According to r2SCAN+rVV10, In₃K₂Cl₈ in #12 has a daylight through a 10 nm film of 95 %, a width of hyperbolic range of 0.70 eV and a mean interband ε2 from 800 to 2500 nm of 0.00. According to r2SCAN meta-GGA, AgPoF6 in Fm-3m has a daylight through a 10 nm film of 98 % and a mean interband ε2 from 800 to 2500 nm of 5.2. At the r2SCAN meta-GGA level, AlMgCa₆ in #139 shows a daylight through a 10 nm film of 56 %, a width of hyperbolic range of 0.00 eV and a mean interband ε2 from 800 to 2500 nm of 28. At the r2SCAN meta-GGA level, Pd₂SrSb in #166 shows a daylight through a 10 nm film of 48 %, a width of hyperbolic range of 0.46 eV and a mean interband ε2 from 800 to 2500 nm of 12. At the r2SCAN meta-GGA level, ZnMgLa₂ in #123 shows a daylight through a 10 nm film of 25 %, a width of hyperbolic range of 0.00 eV and a mean interband ε2 from 800 to 2500 nm of 37. At the r2SCAN meta-GGA level, Sc₂SeS in #166 shows a daylight through a 10 nm film of 60 %, a width of hyperbolic range of 0.59 eV and a mean interband ε2 from 800 to 2500 nm of 17. According to r2SCAN meta-GGA, SnPd₂Y in #194 has a daylight through a 10 nm film of 62 %, a width of hyperbolic range of 0.00 eV and a mean interband ε2 from 800 to 2500 nm of 24. According to r2SCAN meta-GGA, AgSr₈ in #139 has a daylight through a 10 nm film of 62 %, a width of hyperbolic range of 0.00 eV and a mean interband ε2 from 800 to 2500 nm of 35. At the r2SCAN meta-GGA level, Sn₂Al₂Sr₂Ba in #71 shows a daylight through a 10 nm film of 27 %, a width of hyperbolic range of 0.27 eV and a mean interband ε2 from 800 to 2500 nm of 7.9. At the r2SCAN meta-GGA level, Hf₂CaN₃ in #194 shows a daylight through a 10 nm film of 78 %, a width of hyperbolic range of 0.14 eV and a mean interband ε2 from 800 to 2500 nm of 11. At the r2SCAN meta-GGA level, Hf₂Sc₃MgN₆ in #12 shows a daylight through a 10 nm film of 90 %, a width of hyperbolic range of 0.05 eV and a mean interband ε2 from 800 to 2500 nm of 1.0. According to r2SCAN+rVV10, In₂MgAgTe₄ in #42 has a daylight through a 10 nm film of 62 %, a width of hyperbolic range of 0.96 eV and a mean interband ε2 from 800 to 2500 nm of 0.11.